First-principles data

AlAsGa2Se3 in Cm by r2SCAN and r2SCAN+rVV10 => high-frequency relative permittivity 7.32, phonon contribution to the static permittivity 2.89, n 2.71, birefringence magnitude 0.064, sub-gap reflectivity R 0.212, optical polarizability 27.3 Å³ per formula unit
Ba3CrO9Ta2 in C2/m by r2SCAN+U and HSE06 => total (electronic + ionic) dielectric constant 29.1
Cl6LiNbRb in P-31c by r2SCAN+rVV10 => V/N 28.6 Å^3/atom
Cl6InNa3 in P-31c by r2SCAN+rVV10 => band gap pressure coefficient 73.6 meV/GPa, computed change in band gap per unit volumetric strain -1.69 eV, computed volume deformation potential of the minimum direct band gap -1.30 eV, bulk modulus −V(∂P/∂V) 23.0 GPa
Sr2Zn2O2SeS in P3m1 by r²SCAN (remark: signs depend on the cell's orientation) => electronic contribution to the Pockels coefficient r33 -1.11 pm/V, electronic contribution to the Pockels coefficient r51 -0.13 pm/V, electronic contribution to the Pockels coefficient r13 -0.10 pm/V, electronic contribution to the Pockels coefficient r22 -0.12 pm/V
Al8NiY2 in P4/mmm, neutral aluminum-site vacancy (VAl) (site 2 of 3), calculated in a cell of 33 atoms by rMS-RPBEl => electronic DOS in a window of about ±0.4 eV centered on the Fermi energy 0.323 states/eV per atom
F7K3Si in P4/mbm by r²SCAN => number of electrons in occupied 3p states per K atom 6.0, occupied K 3p band centre relative to the VBM -10.27 eV, number of electrons in occupied 3p states per Si atom 0.6, occupied Si 3p band centre relative to the VBM -5.18 eV, number of electrons in occupied 2p states per F atom 5.7, occupied F 2p band centre relative to the VBM -2.69 eV
In2S3(001) (I4_1/amd)/GaN(11-20) (P6_3mc) junction by r2SCAN+rVV10 with HSE06 band edges => valence band offset of In2S3 with respect to GaN -0.68 eV, conduction band offset of In2S3 with respect to GaN -1.95 eV
ordered RhSn0.5Ge0.5 in Pmmn by r²SCAN => Vzz(Rh) -6.82 ×10²¹ V/m², EFG asymmetry parameter η at the Rh site 0.70, Vzz(Sn) -9.94 ×10²¹ V/m², EFG asymmetry parameter η at the Sn site 0.97, Vzz(Ge) 5.60 ×10²¹ V/m², EFG asymmetry parameter η at the Ge site 0.56
BCr12P3 in P1 by r²SCAN => D(EF) 0.39 per eV per atom
Zr8Co2C in C2/m by r²SCAN => G-modulus 50.1 GPa, Young's modulus E 130 GPa, Poisson's ratio 0.30, crystal density 6.78 g/cm³, bulk modulus −V(∂P/∂V) 108 GPa, A^U 0.39
CaPd2Zn2 (100) in I4/mmm, 8.2 Å thin film by r²SCAN => electronic DOS in a window of about ±0.2 eV centered on the Fermi energy 0.357 states/eV per atom